Simulation summary

## ScTi (Pbcm, orthorhombic)
a learned potential, on slabs that it relaxed and DFT didn't results
mean surface energy γ of the equilibrium morphology (slabs relaxed by ML force field, not by DFT): 1.602 J/m2
Wulff area fraction of the main facet family from slabs relaxed with a machine-learning potential but not with DFT: 32 %
Wulff shape flatness (MLIP-relaxed slabs, no DFT relaxation): 1.36
equilibrium morphology elongation (slabs optimised with an ML potential, not with DFT): 1.02
ECS sphericity from MLFF-relaxed slabs without DFT relaxation: 0.93

## RbTi2O4 (P-1)
a learned potential, on slabs that it relaxed and DFT didn't results
mean surface energy γ of the equilibrium morphology (slabs relaxed by ML force field, not by DFT): 0.65 J/m2
Wulff area fraction of the main facet family from slabs relaxed with a machine-learning potential but not with DFT: 42 %
Wulff shape flatness (MLIP-relaxed slabs, no DFT relaxation): 1.8
equilibrium morphology elongation (slabs optimised with an ML potential, not with DFT): 1.45
ECS sphericity from MLFF-relaxed slabs without DFT relaxation: 0.81